Crystal, Symmetry, Case, Method, Remark, Result
tetragonal chalcocite (cuprous sulfide), -, F-for-S substitution, DFT-HSE06, further charges may be stable, (+1/−1) transition level above the valence band 1.05 eV; (+1/−1) transition level below the conduction band 0.69 eV
digold trioxide (Au2O3), "Fdd2, #43", "missing O atom, 8a (0, 0, 0.06)", DD-RSH-CAM, -, (0/−1) acceptor level above the valence band 2.08 eV; (0/−1) acceptor level below the conduction band 1.00 eV
CuAu-ordered copper aluminum sulfide, -, Cu on the Al site, DD-RSH-CAM, -, (−1/−2) double acceptor level above the valence band 2.44 eV; (−1/−2) double acceptor level below the conduction band 1.07 eV
A-lanthanum(III) oxide, -, defect pair of a Sr-for-La substitution and a missing La atom, DFT-r2SCAN, the host may rearrange around Sr_La–v_La(0); the host may rearrange around Sr_La–v_La(-2), (0/−2) transition level above the valence band 0.59 eV
SrBiS2F, "P4/nmm, #129", missing Sr atom, r2SCAN+rVV10 with HSE06 band edges, "further charges may be stable; By its imaginary polar vibration the perfect crystal would distort at 0 K, and these numbers are for the undistorted form", (+4/−2) transition level above the valence band 0.62 eV; (+4/−2) transition level below the conduction band 0.60 eV
silver copper tantalum selenide AgCu2TaSe4, "P-42m, #111", W-for-Ta substitution, r2SCAN+rVV10 with HSE06 band edges, -, (+1/0) donor level above the valence band 1.28 eV; (+1/0) donor level below the conduction band 1.03 eV; (0/−1) acceptor level above the valence band 2.11 eV; (0/−1) acceptor level below the conduction band 0.20 eV
HfO2, Pca21, Sr on Hf's site next to Y on Hf's site, PBE0, the host may rearrange around Sr_Hf–Y_Hf(+2); the host may rearrange around Sr_Hf–Y_Hf(+1), (+2/+1) double donor level above the valence band 0.79 eV
arsenopyrite-type FeSbS, -, N-for-S substitution, r2SCAN with HSE06 band edges, further charges may be stable, (+2/0) transition level above the valence band 0.65 eV; (+2/0) transition level below the conduction band 0.66 eV; (0/−1) acceptor level above the valence band 0.89 eV; (0/−1) acceptor level below the conduction band 0.42 eV
a-SiO2, -, "H interstitial, site-to-site average", DFT-r2SCAN, the same calculation in HSE06 failed its lab check; a learned potential made the glass, (+1/0) donor level above the valence band 4.12 eV; (0/−1) acceptor level above the valence band 3.24 eV; (+1/−1) transition level above the valence band 3.68 eV
K2AgSbS4, Pnn2, "Sm on Ag's site, site 2a at 0 0 0.51", r2SCAN+rVV10 with HSE06 band edges, further charges may be stable; 4f levels left out, (+2/+1) double donor level above the valence band 0.80 eV; (+2/+1) double donor level below the conduction band 1.40 eV; (+1/0) donor level above the valence band 0.86 eV; (+1/0) donor level below the conduction band 1.34 eV
wolframite-type scandium niobate, -, "missing O atom, Wyckoff position 4g (0.28, 0.39, 0.06)", DFT-HSE06, further charges may be stable, (+2/+1) double donor level above the valence band 3.70 eV; (+2/+1) double donor level below the conduction band 1.51 eV; (+1/0) donor level above the valence band 3.92 eV; (+1/0) donor level below the conduction band 1.29 eV
zinc rhodium selenide ZnRh2Se4, "Fd-3m, #227", Rh on the Zn site, r2SCAN with HSE06 band edges, -, (0/−1) acceptor level above the valence band 0.90 eV; (0/−1) acceptor level below the conduction band 0.43 eV
β-La2WO6, -, "Co-for-W substitution, 4a (0.05, 0.73, 0.82)", r2SCAN with HSE06 band edges, further charges may be stable, (+2/0) transition level above the valence band 0.97 eV; (+2/0) transition level below the conduction band 3.78 eV; (0/−1) acceptor level above the valence band 1.26 eV; (0/−1) acceptor level below the conduction band 3.48 eV; (−1/−2) double acceptor level above the valence band 1.98 eV; (−1/−2) double acceptor level below the conduction band 2.77 eV
epsilon-bismuth trioxide, -, "F-for-O substitution, multiplicity 4, Wyckoff letter c, fractional position 0.25, 0.25, 0.49", r2SCAN with HSE06 band edges, -, (+1/−1) transition level above the valence band 3.11 eV; (+1/−1) transition level below the conduction band 0.17 eV
barium strontium oxide Ba2SrO3, "Immm, #71", Cr-for-Sr substitution, r2SCAN with HSE06 band edges, -, (+1/0) donor level above the valence band 2.87 eV; (+1/0) donor level below the conduction band 0.67 eV; (0/−1) acceptor level above the valence band 3.25 eV; (0/−1) acceptor level below the conduction band 0.29 eV
yttrium silver telluride YAgTe2, "P-421m, #113", N-for-Te substitution, DFT-HSE06, -, (0/−1) acceptor level above the valence band 0.02 eV; (0/−1) acceptor level below the conduction band 1.43 eV